First-principles data

Within r²SCAN, tetragonal AlFe5Ti4 [P4/mmm, #123] is found to have a density of electronic states at εF of 0.22 per eV per atom.